Computed values

[r2SCAN+rVV10] C13H10CuN2O4 [P21]: energy above hull = 238 meV/atom, cohesive energy = 5.20 eV/atom, density = 1.87 g/cm³